Computed values

At the N12 level, NbTa₂CN₂ in Imm2, #44 shows a unit cell volume (Z = 4) of 271.6 Å³ and a volume per atom of 11.32 Å³. According to DFT-PBEsol, Sn3SiO8 in P2/m has a volume of the unit cell (12 atoms) of 132.4 Å³. According to hybrid DFT (HSE06), AlRu₂Fe in R3̄m, #166 has a volume of the unit cell (hexagonal axes, 12 atoms) of 157.2 Å³. At the r2SCAN+rVV10 level, GeSbAsSe₅ in P2₁, #4 shows a unit cell volume (Z = 4) of 872.3 Å³.